Bi1 Mg2 Pd3 (C2/m)
functional: DFT-r2SCAN
volume of the conventional unit cell (12 atoms): 209.5 Å³
volume per atom: 17.46 Å³

ordered CoGe₀.₅Si₀.₅ (P2₁)
functional: DFT-PBEsol
unit cell volume: 90.17 Å³
number of atoms in the cell: 8

Cu7 Nb1 (Fm3̄m)
functional: HISS
remark: doubtful
cell volume: 421.0 Å³
number of formula units Z: 4
volume per atom: 13.16 Å³

S6 Se4 Sn3 Ti2 (P3m1)
functional: PET-OMat-S+D3(BJ) (machine-learned potential)
cell volume V (15 atoms): 332.2 Å³
volume per atom: 22.15 Å³

Cr2 Ti3 (I4/mmm)
functional: SevenNet-l3i5 (machine-learned potential)
volume of the unit cell (10 atoms): 144.6 Å³

F4 Pd1 Sr1 (P4₂/mmc)
functional: DFT-r2SCAN
unit cell volume (12 atoms): 207.2 Å³

Ga4Al3In3P4Sb6 (Cm)
functional: DFT-PBEsol
volume of the conventional unit cell (40 atoms): 1070 Å³
volume per atom: 26.74 Å³

diniobium carbide (P3̄m1)
functional: DFT-PBE
conventional cell volume (Z = 1): 42.92 Å³

Ag2 Se2 Si1 Te1 (Cmc2₁)
functional: DFT-r2SCAN
volume of the conventional unit cell (Z = 4): 641.5 Å³

Sr2YW2N6 (I4/mmm)
functional: DFT-r2SCAN
unit cell volume (Z = 2): 310.6 Å³

Cs2 F6 Na1 Np1 (Fm3̄m)
functional: DFT-r2SCAN
cell volume (40 atoms): 785.2 Å³

ordered GaI₀.₅Cl₃.₅ (C2)
functional: r²SCAN+rVV10
unit cell volume: 591.4 Å³
number of atoms in the cell: 20

Mo3CAs (Cmcm)
functional: DFT-PBEsol
unit cell volume: 267.3 Å³
number of atoms in the cell: 20

Bi1 Li3 Te4 (I4/mmm)
functional: PET-MAD-S 1.6 (machine-learned potential)
cell volume: 444.2 Å³
number of atoms in the cell: 16
volume per atom: 27.76 Å³

Cl5 K2 U1 (Pnma)
functional: r²SCAN+U
unit cell volume: 904.6 Å³
number of formula units Z: 4

ordered In₀.₂₅Al₀.₇₅P₀.₅As₀.₅ (R3m)
functional: DFT-r2SCAN
unit cell volume (hexagonal axes): 551.0 Å³
number of atoms in the cell: 24

Mg5 Pb1 S3 Se3 (Cm)
functional: SevenNet-0 (machine-learned potential)
conventional cell volume (24 atoms): 643.7 Å³
volume per atom: 26.82 Å³

Ga1 Mo1 Ni14 (P4/mmm)
functional: DFT-r2SCAN
cell volume V: 174.9 Å³
number of formula units Z: 1

TaCoSi (F-43m)
functional: DFT-PBEsol
unit cell volume: 173.2 Å³
number of atoms in the cell: 12

HfZrSi2 (Pmc21)
functional: PET-OMAD-S (machine-learned potential)
cell volume: 136.0 Å³
number of formula units Z: 2

ordered Sn₀.₅Ge₀.₅O₂ (Cmmm)
functional: DFT-PBE
unit cell volume (12 atoms): 133.2 Å³

Cl2 F2 In2 Zn1 (C2/m)
functional: r²SCAN+rVV10
cell volume (Z = 2): 292.9 Å³
volume per atom: 20.92 Å³

Ge1 Ni3 Rh4 (I4/mmm)
functional: DFT-PBEsol
volume of the unit cell (Z = 2): 198.7 Å³

Al1 Hf2 Si2 (Immm)
functional: SG4
unit cell volume (Z = 2): 164.1 Å³